Computed values

With r2SCAN, we obtain for Na2MnH2O in Cc, monoclinic a conventional cell volume (Z = 4) of 331.4 Å³.

With PBEsol, we obtain for CuAg3V4O12 in Immm, orthorhombic a conventional cell volume of 398.2 Å³, a number of atoms in the cell of 40 and a volume per atom of 9.955 Å³.

Calculations on ZnSnS3 in R-3, rhombohedral with r2SCAN yield a conventional cell volume (hexagonal axes, Z = 6) of 661.7 Å³.

With rev-vdW-DF2, we obtain for SnNCl in Pmmn, orthorhombic a conventional cell volume of 118.0 Å³, a number of formula units Z of 2 and a volume per atom of 19.67 Å³.